crystal, symmetry, system, theory, result
magnesium platinum antimonide (MgPt5Sb), "P4/mmm, #123", 121Sb Mössbauer parameters, DFT (r2SCAN), Sb isomer shift relative to InSb 2.50 mm/s; quadrupolar coupling constant at the Sb nucleus 0.29 mm/s; Vzz(Sb) -0.66 ×10²¹ V/m²; EFG asymmetry parameter η at the Sb site 0.00
SrLaSbTe, R3m, 121Sb Mössbauer spectrum, r2SCAN+rVV10, Sb isomer shift relative to InSb 1.23 mm/s; quadrupolar coupling constant at the Sb nucleus -1.23 mm/s; Vzz(Sb) 2.80 ×10²¹ V/m²; EFG asymmetry parameter η at the Sb site 0.00
Th2SbN2, "I4/mmm, #139", 121Sb Mössbauer parameters, DFT (r2SCAN), Sb isomer shift relative to InSb -0.47 mm/s; quadrupolar coupling constant at the Sb nucleus 15.89 mm/s; Vzz(Sb) -36.3 ×10²¹ V/m²; EFG asymmetry parameter η at the Sb site 0.00
Y4GaSbN, "Cmcm, #63", 121Sb Mössbauer parameters, DFT (r2SCAN), Sb isomer shift relative to InSb 1.82 mm/s; quadrupolar coupling constant at the Sb nucleus 3.22 mm/s; Vzz(Sb) -7.35 ×10²¹ V/m²; EFG asymmetry parameter η at the Sb site 0.29
manganese palladium antimonide (MnPd9Sb2), "P4/mmm, #123", 121Sb Mössbauer parameters, DFT (r2SCAN), Sb isomer shift relative to InSb 0.44 mm/s; quadrupolar coupling constant at the Sb nucleus -0.16 mm/s; Vzz(Sb) 0.37 ×10²¹ V/m²; EFG asymmetry parameter η at the Sb site 0.00
yttrium zirconium antimonide (Y3Zr2Sb3), "P63/mcm, #193", 121Sb Mössbauer parameters, r2SCAN+rVV10, Sb isomer shift relative to InSb 1.81 mm/s; quadrupolar coupling constant at the Sb nucleus -2.72 mm/s; Vzz(Sb) 6.22 ×10²¹ V/m²; EFG asymmetry parameter η at the Sb site 0.56
Hf8Sb2As, "C2/m, #12", 121Sb Mössbauer parameters, DFT (r2SCAN), Sb isomer shift relative to InSb 2.21 mm/s; quadrupolar coupling constant at the Sb nucleus 3.38 mm/s; Vzz(Sb) -7.72 ×10²¹ V/m²; EFG asymmetry parameter η at the Sb site 0.51
Ag2SbBr6, "Pnnm, #58", 121Sb Mössbauer parameters, r2SCAN+rVV10, Sb isomer shift relative to InSb -7.11 mm/s; quadrupolar coupling constant at the Sb nucleus 0.82 mm/s; Vzz(Sb) -1.87 ×10²¹ V/m²; EFG asymmetry parameter η at the Sb site 0.44
La6Bi2SbTe3, "C2/m, #12", 121Sb Mössbauer parameters, r2SCAN+rVV10, Sb isomer shift relative to InSb 1.22 mm/s; quadrupolar coupling constant at the Sb nucleus -0.66 mm/s; Vzz(Sb) 1.51 ×10²¹ V/m²; EFG asymmetry parameter η at the Sb site 0.30
Ta2Ir2InSb, I-42d, 121Sb Mössbauer spectrum, DFT (r2SCAN), Sb isomer shift relative to InSb 3.18 mm/s; quadrupolar coupling constant at the Sb nucleus -0.47 mm/s; Vzz(Sb) 1.08 ×10²¹ V/m²; EFG asymmetry parameter η at the Sb site 0.00
AuSb2Xe2F12, "P-1, #2", 121Sb Mössbauer parameters, r2SCAN+rVV10, Sb isomer shift relative to InSb 9.68 mm/s; quadrupolar coupling constant at the Sb nucleus -3.98 mm/s; Vzz(Sb) 9.08 ×10²¹ V/m²; EFG asymmetry parameter η at the Sb site 0.10
Ba2Sc2Sb2P, "I4/mmm, #139", 121Sb Mössbauer parameters, r2SCAN+rVV10, Sb isomer shift relative to InSb 1.20 mm/s; quadrupolar coupling constant at the Sb nucleus 0.42 mm/s; Vzz(Sb) -0.96 ×10²¹ V/m²; EFG asymmetry parameter η at the Sb site 0.00
BaPd3Sb, Imma, 121Sb Mössbauer spectrum, DFT (r2SCAN), Sb isomer shift relative to InSb 2.40 mm/s; quadrupolar coupling constant at the Sb nucleus -4.72 mm/s; Vzz(Sb) 10.8 ×10²¹ V/m²; EFG asymmetry parameter η at the Sb site 0.23
C13SbN2H11Br2, "Cm, #8", 121Sb Mössbauer parameters, r2SCAN+rVV10, Sb isomer shift relative to InSb -5.41 mm/s; quadrupolar coupling constant at the Sb nucleus 30.80 mm/s; Vzz(Sb) -70.3 ×10²¹ V/m²; EFG asymmetry parameter η at the Sb site 0.06
Ti3Nb3Sb2, R32, 121Sb Mössbauer spectrum, DFT (r2SCAN), Sb isomer shift relative to InSb 3.16 mm/s; quadrupolar coupling constant at the Sb nucleus -0.22 mm/s; Vzz(Sb) 0.49 ×10²¹ V/m²; EFG asymmetry parameter η at the Sb site 0.00
Sr2Eu2SbAsO, "I4mm, #107", 121Sb Mössbauer parameters, r2SCAN+rVV10, Sb isomer shift relative to InSb 1.70 mm/s; quadrupolar coupling constant at the Sb nucleus 1.54 mm/s; Vzz(Sb) -3.50 ×10²¹ V/m²; EFG asymmetry parameter η at the Sb site 0.00
NiVSbO6, "P-31c, #163", 121Sb Mössbauer parameters, DFT (r2SCAN), Sb isomer shift relative to InSb 7.82 mm/s; quadrupolar coupling constant at the Sb nucleus -1.73 mm/s; Vzz(Sb) 3.94 ×10²¹ V/m²; EFG asymmetry parameter η at the Sb site 0.00
Pd8Sb, I4/mmm, 121Sb Mössbauer spectrum, DFT (r2SCAN), Sb isomer shift relative to InSb 1.58 mm/s; quadrupolar coupling constant at the Sb nucleus -1.03 mm/s; Vzz(Sb) 2.36 ×10²¹ V/m²; EFG asymmetry parameter η at the Sb site 0.00
Sr2LaSbO6, "P21/c, #14", 121Sb Mössbauer parameters, DFT (r2SCAN), Sb isomer shift relative to InSb 8.03 mm/s; quadrupolar coupling constant at the Sb nucleus -0.56 mm/s; Vzz(Sb) 1.28 ×10²¹ V/m²; EFG asymmetry parameter η at the Sb site 0.91
Al8SbAs7, "F-43m, #216", 121Sb Mössbauer parameters, DFT (r2SCAN), Sb isomer shift relative to InSb 1.79 mm/s; quadrupolar coupling constant at the Sb nucleus 0.00 mm/s
Tl3Sc2SbSe6, "C2/m, #12", 121Sb Mössbauer parameters, r2SCAN+rVV10, Sb isomer shift relative to InSb -7.59 mm/s; quadrupolar coupling constant at the Sb nucleus 1.57 mm/s; Vzz(Sb) -3.58 ×10²¹ V/m²; EFG asymmetry parameter η at the Sb site 0.16